Simulation summary

At the r²SCAN level, Y4Ru3Pt [#123] shows an unscreened Drude plasma energy of 5.27 eV, an energy of the lowest plasmon mode of 11.55 eV, a localized surface plasmon resonance quality factor −ε_1/ε_2 at 633 nm of 0.30, a fraction of incident sunlight absorbed by an opaque specimen of 40 %, a visible light transmission (VLT) through a 10 nm film of 39 % and a hyperbolic bandwidth of 0.00 eV.